Calculated properties

| Formula | Space group | Case | Functional | Result |
|---|---|---|---|---|
| Y8PtIn2 | C2/m | - | DFT-r2SCAN | hyperbolic bandwidth 0.00 eV; mean imaginary dielectric constant ε₂ due to interband transitions at wavelengths of 800 to 2500 nm 36 |
| Pt2Cu3 | C2/m | - | DFT-r2SCAN | L* 83; CIE a* 1; CIE 1976 b* coordinate 4; CIELAB chroma C* 4 |
| ordered SrSe0.25S0.75 | P4/mmm | - | r²SCAN+rVV10 | electron band mass 0.41 m₀ |
| Ni3Pd3Cd2 | P-6m2 | 1 + 1 superlattice | DFT-r2SCAN | electronic DOS in a window of about ±0.4 eV centered on the Fermi energy 0.728 states/eV per atom; DOS spin polarization near E_F -54.54 %; maximum atom-resolved spin moment 0.766 Bohr magnetons |
| NdSb | Fm-3m | - | r²SCAN+rVV10 | ε_2 at 3 eV excluding the intraband (Drude) term 11; ε_2 at 5 eV excluding the intraband (Drude) term 9.5 |
| CsGeVF6 | P1 | - | r²SCAN+U | closest V–F contact distance 1.82 Å; closest Ge–F contact distance 1.92 Å; closest Cs–F contact distance 2.95 Å |
| LiLuC2O6 | R-3 | Ti_Lu, on 1 of 4 sublattice sites | DFT-r2SCAN | total magnetization of the cell 1 Bohr magnetons; maximum atom-resolved spin moment 0.809 Bohr magnetons |
| Mo8Ni | I4/mmm | - | SevenNet-0 (machine-learned potential) | Voigt–Reuss–Hill shear modulus 31.27 GPa; isotropic Young's modulus in the Voigt–Reuss–Hill (VRH) scheme 89.98 GPa; c11 292.3 GPa; c12 224.1 GPa; c13 217.9 GPa; c33 297.0 GPa |
| Bi2InTaO7 | Imma | - | DFT-r2SCAN | shear modulus μ 73.8 GPa; Young's modulus E 192 GPa; Poisson ratio (ν) 0.30; mass density 9.05 g/cm³; bulk modulus of elasticity 161 GPa; A^U 0.20 |
| ZnInGa6 | Pmm2 | - | DFT-r2SCAN | average Bader charge of Zn 0.08 e; average Bader charge of In 0.13 e; average Bader charge of Ga -0.03 e |
| CeRh3 | Pm-3m | - | PBEsol+SOC | ħω_ph at 50% of cumulative ρ(77 K) 15 meV |
| TlC4O2F2 | P-1 | - | DFT-r2SCAN | occupation n_2p per O atom 4.7; centre of gravity of the occupied O 2p states with respect to the top of the valence band -2.87 eV; occupation n_2p per F atom 5.2; centre of gravity of the occupied F 2p states with respect to the top of the valence band -5.97 eV |